Simulation summary

La5ThIn2 (I4/mmm) was studied in r2SCAN, where its formation enthalpy equals -0.3 eV atom⁻¹. BiB2O3F3 (P1) was studied in HSE06, where its formation enthalpy equals -2.5 eV atom⁻¹. SnNb2Se4 (R-3m) was studied in r2SCAN+rVV10, where its formation enthalpy equals -0.9 eV atom⁻¹. Within r2SCAN, silver tetrachloropalladate (Ag2PdCl4) (P4/mmm) is found to have a formation enthalpy of -0.6 eV atom⁻¹. NaLi2P2 (I4/mmm) was studied in r2SCAN, where its formation enthalpy equals -0.6 eV atom⁻¹. Within HSE06, ZrBeAs2 (P3m1) is found to have a formation enthalpy of -0.7 eV atom⁻¹. Na3BeCl5 (Fm-3m) was studied in r2SCAN+rVV10, where its formation enthalpy equals -1.9 eV atom⁻¹. Rb3Ta3V2O14 (P31m) was studied in r2SCAN, where its formation enthalpy equals -2.8 eV atom⁻¹.